Calculated properties

r²SCAN gives orthorhombic La2Ru2In (Immm) a unit cell volume of 236.8 Å³ and a number of atoms in the cell of 10.
r²SCAN predicts that cubic Mg2Cu6B (Fm-3m) has a unit cell volume (36 atoms) of 449.0 Å³.
r²SCAN+D3(BJ)-ATM+SOC predicts that Ag2InGaSSe3 (P1) has a unit cell volume of 200.5 Å³, a number of formula units Z of 1 and a volume per atom of 25.06 Å³.
r²SCAN+rVV10 gives trigonal BiNbSe4 (P3) a unit cell volume (Z = 12) of 1873 Å³.
GGA-PBEsol predicts that tetragonal TiGeO4 (I-4m2) has a unit cell volume of 132.7 Å³, a number of formula units Z of 2 and a volume per atom of 11.06 Å³.
LDA predicts that tetragonal SrMnGe (P4/nmm) has a unit cell volume of 136.2 Å³, a number of formula units Z of 2 and a volume per atom of 22.71 Å³.
r²SCAN predicts that orthorhombic ScPa3N6 (Cmc21) has a unit cell volume (Z = 4) of 569.2 Å³.
GGA-PBEsol predicts that tetragonal Ti4N5 (I4/m) has a unit cell volume (Z = 2) of 179.5 Å³.
GGA-PBEsol predicts that tetragonal CaZnAl6 (P4/mmm) has a unit cell volume (8 atoms) of 156.1 Å³.
r²SCAN predicts that orthorhombic La2Co4B2SiGe (Amm2) has a unit cell volume of 301.3 Å³ and a number of formula units Z of 2.
r²SCAN+rVV10 gives monoclinic NaRhP2O7 (P21/c) a unit cell volume of 503.4 Å³, a number of atoms in the cell of 44 and a volume per atom of 11.44 Å³.
GGA-PBEsol predicts that trigonal Y2InN3 (P-3m1) has a unit cell volume (Z = 1) of 82.10 Å³.